Simulation summary

We ran DFT-LDA on Cd2Hg2S3Te (Pmmm, no. 47) (remark: doubtful: it includes the strain energy of another functional's geometry) and found that its formation energy is -0.44 eV/atom.

When lithium replacing magnesium in Mg2SSe2Zn (Cmc2_1, no. 36) is calculated with r2SCAN with HSE06 band edges (remark: further charges may be stable), the emission width at 300 K (electron capture at charge 0) is 0.45 eV.

When Al3CuIr2Y3 (P-62m, no. 189) is calculated with r²SCAN, the calculated band gap is 0.00 eV.

We ran r2SCAN+rVV10 on the Mn2Te4Zn(111) surface (Fd-3m, no. 227) (outermost layer half a plane of Mn, subsurface Zn) and found that its surface energy is 0.57 J/m2.